Simulation summary

Formula  Space group  System  Theory  Remark  Formation energy with Fermi level in mid gap [eV]
orthorhombic CuLa3O2S3  Pnma  Mg(Cu), in the growth regime where the defect forms most readily  r2SCAN with HSE06 band edges  -  0.99
Bi3In5S12  C2/m  Mg on In's site, site 2c at 0 0 0.5, in the growth that favours it most  r2SCAN with HSE06 band edges  -  0.14
monoclinic HgAg4Ge2S7  Cc  H(i), in the growth regime where the defect forms most readily  r2SCAN with HSE06 band edges  further charges may be stable  0.95
triclinic lithium tungsten oxide (Li4WO5)  P-1  F(O), 2i, frac. coords. 0.28 0.01 0.25, growth conditions minimizing the defect's E_form  r2SCAN with HSE06 band edges  further charges may be stable  -0.65
orthorhombic calcium tin oxide (Ca2SnO4)  Imma  N(O), Wyckoff site 8h, x = 0, y = 0.04, z = 0.25, growth conditions giving the lowest defect formation energy  r2SCAN with HSE06 band edges  -  2.92
CuAu-ordered CuInS2  P-4m2  Dy on In's site, in the growth that favours it most  r2SCAN with HSE06 band edges  -  0.93
YSbSe3  P21/m  Zr on Y's site, in the growth that favours it most  r2SCAN+rVV10 with HSE06 band edges  further charges may be stable  0.39
cubic ordered Mg0.75Zn0.25O  Pm-3m  H(i), in the growth regime where the defect forms most readily  r2SCAN with HSE06 band edges  -  2.18